[PBE] UCu2Si2 (space group I4/mmm): total magnetic moment per formula unit = 0.00 μB
[r2SCAN+rVV10] Na2Sb2B2O7 (space group P-3m1): magnetic moment = 0.00 μB/formula unit
[PBEsol] BeFeNi2 (space group P4/mmm) (remark: another spin order may be lower): total magnetic moment = 3.14 μB per formula unit
[r2SCAN] Ag2MgSnS4 (space group P-4): magnetic moment = 0.00 μB per formula unit
[r2SCAN] Ta3Fe3N (space group Fd-3m): net magnetic moment = 7.0 μB/formula unit
[r2SCAN] ZrSnF6 (space group R-3): net moment = 0.00 μB per formula unit
[PBE] MoFe (space group Cmmm): magnetic moment = 0.00 μB/formula unit
[r2SCAN] CaB (space group Cmcm): total spin moment per formula unit = 0.00 μB